DFT results

We ran the study of doping limits (r2SCAN, against HSE06's band edges) on Ba3SrO4 (Pm-3m) and found that its E_pin(p-type) − E_VBM is 0.34 eV and its n-type doping limit below the CBM is 0.33 eV.